{"compound": "CaLuCuSe2S", "space_group": "Cmcm", "method": "r²SCAN", "NN Cu–S separation [Å]": 2.35, "NN Cu–Se separation [Å]": 2.44, "NN Lu–S separation [Å]": 2.73, "NN Ca–S separation [Å]": 2.88}
{"compound": "TlOs(PO4)2", "space_group": "P-3", "method": "r²SCAN", "NN P–O separation [Å]": 1.48, "NN Os–O separation [Å]": 1.94, "NN Tl–O separation [Å]": 3.00}
{"compound": "KHo(SO4)2·H2O", "space_group": "P21/c", "method": "r²SCAN", "NN H–O separation [Å]": 0.97, "NN S–O separation [Å]": 1.46, "NN Ho–O separation [Å]": 2.28, "NN K–O separation [Å]": 2.69}
{"compound": "Fr3Y(AsO4)2", "space_group": "P-3m1", "method": "r²SCAN", "NN As–O separation [Å]": 1.67, "NN Y–O separation [Å]": 2.26, "NN Fr–O separation [Å]": 2.99}
{"compound": "C14H10N2O5Zn", "space_group": "P2/c", "method": "r2SCAN+rVV10", "NN H–O separation [Å]": 0.99, "NN H–C separation [Å]": 1.08, "shortest N–N distance [Å]": 1.26, "NN C–O separation [Å]": 1.27, "shortest C–C distance [Å]": 1.39, "NN Zn–O separation [Å]": 1.95}
{"compound": "PtIn3", "space_group": "Cmcm", "method": "r²SCAN", "NN Pt–In separation [Å]": 2.80}
{"compound": "La2Ni16Zn", "space_group": "R3m", "method": "r²SCAN", "NN Ni–Zn separation [Å]": 2.34, "shortest Ni–Ni distance [Å]": 2.37, "NN La–Ni separation [Å]": 2.92}
{"compound": "AgGaAl4S8", "space_group": "P-42m", "method": "r²SCAN", "NN Al–S separation [Å]": 2.22, "NN Ga–S separation [Å]": 2.29, "NN Ag–S separation [Å]": 2.55}